First-principles data

| formula | symmetry | method | remark | total magnetic moment [μB per formula unit] |
|---|---|---|---|---|
| ScAu2NiO4 | P-3m1 | DFT-PBE | not the ground state | 1.00 |
| Al1 Cl6 Ni1 | C2/m | r2SCAN+rVV10 | another spin order may be lower | 1.00 |
| Sc6Ga2O | Fm-3m | DFT-r2SCAN | - | 3.67 |
| Ag1 Co2 Sc1 | P4/mmm | DFT (LDA) | another spin order may be lower | 1.67 |
| Cu1 Si1 V1 | Pnma | DFT-r2SCAN | - | 0.00 |
| Cr1 Ru1 | Pm-3m | DFT-PBEsol | other calculations of this phase find no net moment | 1.78 |
| K5BiMoO4 | P-42m | DFT-r2SCAN | - | 0.00 |
| Mn2 P2 U1 | I4/mmm | DFT-r2SCAN | - | 0.00 |
| nickel monoboride | P213 | DFT-r2SCAN | - | 0.00 |
| O9 Ti3 V2 | C2/c | r2SCAN+U | - | 0.00 |
| ScNb2O6 | P21/c | DFT-r2SCAN | - | 0.00 |
| Ir2 O10 Ti3 | Cmmm | DFT-r2SCAN | the magnetic order is undecided | 0.14 |
| Br8 Rb1 Sn2 V1 | P-1 | r2SCAN+U+rVV10 | - | 2.00 |
| Fe3 N1 Pd1 | Pm-3m | WC | - | 8.19 |
| Ni1 Sn2 | Fm-3m | DFT-r2SCAN | - | 0.00 |
| PtBi2 | P31m | r2SCAN+rVV10 | - | 0.00 |
| Ag3TeSe3Cl | R3m | r2SCAN+rVV10 | - | 0.00 |
| Sm2 Y1 Zn1 | P4mm | DFT-PBEsol | another spin order may be lower | 13.35 |
| Fe6 N1 Sc2 | P4/mmm | HLE17 | another spin order may be lower | 11.81 |
| Tl2Ga2SiSe6 | I4/mcm | r2SCAN+rVV10 | - | 0.00 |
| La2 O9 Zr3 | P-1 | DFT-r2SCAN | - | 0.00 |
| NaPb2O4 | R-3m | DFT-r2SCAN | - | 0.00 |
| Ca4 Co5 Fe3 O24 Sr4 | P1 | DFT-r2SCAN | - | 25.00 |
| Be2 Ta3 | P4/mbm | r2SCAN+rVV10 | - | 0.00 |
| Ba1 Ca1 Li4 N6 Si2 Sr1 | P1 | DFT-r2SCAN | - | 0.00 |
| C1 Cl2 La1 Lu1 | P3m1 | r2SCAN+D4 | - | 0.00 |
| Rh31 Sn1 | Pm-3m | DFT-r2SCAN | - | 0.00 |
| Br3 H4 N1 Se2 | P-1 | r2SCAN+D4 | - | 0.00 |
| Ag1 Bi2 O6 Sb1 | P21/c | r2SCAN+rVV10 | - | 0.00 |
| HgFeAl4O8 | F-43m | DFT-PBEsol | another spin order may be lower | 4.01 |
| molybdenum tetrabromide | C2/m | r2SCAN+rVV10 | another spin order may be lower | 1.0 |
| NiPtF2 | R-3m | r2SCAN+U+rVV10 | - | 2.51 |